r2SCAN predicts that UPaLi2N4 in #119 has a magnitude of the U spin magnetic moment with spin-orbit coupling of 0.83 μ_B and a net spin moment with SOC of 0.92 μB per formula unit.